Calculated properties

PBEsol predicts that Cu2HgSnSSe3 (space group Cm) (-0.5% uniaxial strain along [001]) has a volume of 23.3 Å³/atom.

r2SCAN gives CaPdGa4 (space group Pmma) an absorption of a small sphere in water (400 to 700 nm) of 10 μm²/μm³ and an absorption of a small sphere in water (700 to 1350 nm) of 3.0 μm²/μm³.

r2SCAN predicts that Gd2W4O15 (space group P-1) has a mean Bader basin volume (Gd) of 14.5 Å³, a mean Bader basin volume (W) of 10.7 Å³ and a mean Bader basin volume (O) of 15.8 Å³.

r2SCAN gives Ti5Fe3 (space group P4/mmm) a reflectance (450 nm) of 57 %, a reflectance (550 nm) of 58 %, a reflectance (633 nm) of 59 % and a reflectance (650 nm) of 58 %.